First-principles data

According to r²SCAN, FeIr₇ in #225 (remark: not the ground state) has a magnetic moment per formula unit of 4.28 μB.
At the GGA-PBE level, GdB₆ in #221 (remark: other calculations of this phase find no net moment) shows a total spin moment of 7.10 μB per formula unit.
According to r2SCAN+rVV10, MgInBr₃ in #63 has a total magnetic moment per formula unit of 0.00 μ_B.
According to r²SCAN, GdC3 in Immm (remark: the magnetic order is undecided) has a total magnetization of 0.00 μB per formula unit.
At the HSE level, Na₂ZnS₂ in #115 shows a total magnetic moment of 0.00 μB per formula unit.
At the r2SCAN+rVV10 level, Ba₄TaP₄ in #137 shows a total spin moment of 0.95 μB per formula unit.
According to GGA-PBE, RhCo₂CuAl₂ in #115 (remark: another spin order may be lower) has a magnetic moment of 3.34 μB/formula unit.
At the GGA-PBE level, ZrTiAs in I4/mmm shows a total magnetic moment of 0.00 μB/formula unit.
According to r²SCAN, K₂SnNb₃O₉ in #156 has a net magnetic moment of 0.00 μB/formula unit.
At the r2SCAN+U level, FeVO₃ in #63 shows a total magnetic moment of 5.0 μB per formula unit.
At the r²SCAN level, Li₃Mg₂CuTl in #160 shows a magnetic moment of 0.00 μB/formula unit.
According to r²SCAN, Sr₂MnGeO₆ in #225 has a magnetic moment of 0.00 μB per formula unit.
According to r²SCAN, LuPd2Si2 in I4/mmm has a magnetic moment of 0.00 μB per formula unit.
According to r²SCAN, CsNaV2O6 in P-1 has a magnetic moment of 0.00 μB/formula unit.
According to rev-vdW-DF2, NbMo₅ in #65 has a magnetic moment per formula unit of 0.00 μB.
At the r²SCAN level, Mn₂OsC₆As₆ in #162 (remark: another spin order may be lower) shows a net moment of 10.00 μB/formula unit.